{"compound": "ErNbO4", "space_group": "C2/c", "method": "r2SCAN", "unit-cell volume (24 atoms) [Å³]": 288.0}
{"compound": "orthorhombic CrRuP", "space_group": "Pnma", "method": "r2SCAN", "volume of the unit cell (Z = 4) [Å³]": 160.2}
{"compound": "orthorhombic ScFe₂BC", "space_group": "Cmcm", "method": "r2SCAN", "conventional cell volume (20 atoms) [Å³]": 214.6, "volume per atom [Å³]": 10.73}
{"compound": "triclinic ZrRuF₈", "space_group": "P1̄", "method": "r2SCAN+rVV10", "cell volume V [Å³]": 524.8, "number of atoms in the cell": 40, "volume per atom [Å³]": 13.12}
{"compound": "monoclinic Sr₄AlTaO₈", "space_group": "C2/m", "method": "PBE", "unit-cell volume [Å³]": 391.9, "number of atoms in the cell": 28}
{"compound": "orthorhombic Ti₃NbCo₂", "space_group": "Fmm2", "method": "PBE", "cell volume (24 atoms) [Å³]": 359.0}
{"compound": "orthorhombic AlBN₂", "space_group": "Pna2₁", "method": "HSE06", "unit cell volume (16 atoms) [Å³]": 126.4}
{"compound": "D022 tantalum trialuminide", "method": "EAM (force field)", "unit cell volume [Å³]": 134.7, "number of formula units Z": 2}
{"compound": "TiS2", "space_group": "P63mc", "method": "HSE06+D3(BJ)", "volume of the unit cell [Å³]": 109.5, "number of formula units Z": 2}
{"compound": "Mg2Ti3Pd19Au4", "space_group": "C2/m", "method": "r2SCAN", "volume of the conventional unit cell (56 atoms) [Å³]": 856.2}
{"compound": "monoclinic Hg₃F₇", "space_group": "C2/m", "method": "r2SCAN", "cell volume V [Å³]": 594.4, "number of atoms in the cell": 40}
{"compound": "monoclinic LaYIrO₅", "space_group": "C2/m", "method": "r2SCAN", "conventional cell volume (32 atoms) [Å³]": 457.9, "volume per atom [Å³]": 14.31}
{"compound": "cubic Ag₂NiSn", "space_group": "Fm3̄m", "method": "LDA", "cell volume V (16 atoms) [Å³]": 255.0, "volume per atom [Å³]": 15.94}
{"compound": "8H-carborundum", "method": "r2SCAN", "unit cell volume (16 atoms) [Å³]": 165.3, "volume per atom [Å³]": 10.33}
{"compound": "hexagonal Hf₃AuCu₂Zn₃", "space_group": "P6̄2m", "method": "r2SCAN", "cell volume V [Å³]": 148.0, "number of atoms in the cell": 9}
{"compound": "Al6PAs5", "space_group": "R3", "method": "r2SCAN", "conventional cell volume (hexagonal axes) [Å³]": 808.1, "number of atoms in the cell": 36}
{"compound": "orthorhombic Ti₆RuZn₅", "space_group": "Cmmm", "method": "r2SCAN", "volume of the unit cell [Å³]": 361.7, "number of formula units Z": 2, "volume per atom [Å³]": 15.07}
{"compound": "Cu2ZnSiTe3S", "space_group": "P1", "method": "r2SCAN", "cell volume (Z = 1) [Å³]": 193.4, "volume per atom [Å³]": 24.18}
{"compound": "orthorhombic Ba₂Cu₃Se₅", "space_group": "Cmmm", "method": "HSE06", "unit cell volume [Å³]": 552.4, "number of atoms in the cell": 20}
{"compound": "triclinic Ca₆Ti₆GeF₄₀", "space_group": "P1", "method": "r2SCAN+U", "unit cell volume [Å³]": 857.5, "number of formula units Z": 1, "volume per atom [Å³]": 16.18}
{"compound": "Y3RuGa3", "space_group": "C2/m", "method": "r2SCAN", "unit cell volume [Å³]": 613.5, "number of atoms in the cell": 28, "volume per atom [Å³]": 21.91}
{"compound": "W2O3I4", "space_group": "C2/m", "method": "r2SCAN+rVV10", "unit-cell volume (Z = 4) [Å³]": 928.9}
{"compound": "tetragonal CsLa₂ZnTe₄I", "space_group": "I4/mcm", "method": "r2SCAN", "unit cell volume (Z = 4) [Å³]": 1291}
{"compound": "orthorhombic Li₂CdSe₂", "space_group": "Pmn2₁", "method": "r2SCAN+rVV10", "conventional cell volume [Å³]": 223.1, "number of formula units Z": 2}